* CdAlSbTe in R3m, #160: DFT-HSE06 magnetization M 0.00 Bohr magnetons per atom
* Tm4B3C4 in P-1, #2: DFT-r2SCAN (remark: 4f moments left out) magnetization M 0.00 Bohr magnetons per atom
* SrAg5F8 in I-4m2, #119: DFT-r2SCAN magnetization M 0.00 Bohr magnetons per atom
* Ba3ReO5Cl2 in Cmcm, #63: DFT-r2SCAN magnetization M 0.00 Bohr magnetons per atom
* Sn2Nb2O7 in C2/c, #15: r2SCAN+rVV10 magnetization M 0.00 Bohr magnetons per atom
* Tl6VBr8 in Fm-3m: r2SCAN+U+rVV10 magnetization M 0.00 Bohr magnetons per atom
* Rb2SrZn3F12 in R-3m: DFT-r2SCAN magnetization M 0.11 Bohr magnetons per atom
* BeGaSiP3 in P222_1, #17: r2SCAN+rVV10 magnetization M 0.00 Bohr magnetons per atom
* CuCoF7 in Imma, #74: r2SCAN+U magnetization M 0.00 Bohr magnetons per atom
* Fe2PtPdNi4 in P4/mmm, #123: DFT (LDA) magnetization M 1.15 Bohr magnetons per atom
* sarcopside-type nickel orthophosphate: r2SCAN+U magnetization M 0.15 Bohr magnetons per atom
* Co2Al5 in P6_3/mmc, #194: OFR2 magnetization M 0.00 Bohr magnetons per atom
* Ba6Sb2Te3 in R-3c: r2SCAN+rVV10 magnetization M 0.00 Bohr magnetons per atom
* NbGaAl2 in I4/mmm, #139: DFT-r2SCAN magnetization M 0.00 Bohr magnetons per atom
* GeVF5 in C2/c, #15: r2SCAN+U (remark: the magnetic order is undecided) magnetization M 0.29 Bohr magnetons per atom
* MnFe2Pb3 in Cmmm, #65: TM magnetization M 1.46 Bohr magnetons per atom